| crystal | symmetry | method | remark | result |
|---|---|---|---|---|
| Co3Pt | Amm2 | r²SCAN | - | total magnetic moment per formula unit 5.98 μB |
| Na23Ba6Ag | Fm-3m | r²SCAN | - | total spin moment per formula unit 0.00 μB |
| K6MnCl8 | Fm-3m | PBE+U | another spin order may be lower | total spin moment 5.00 μB/formula unit |
| CuW6N9 | P-62m | r²SCAN | - | total magnetic moment per formula unit 0.00 μB |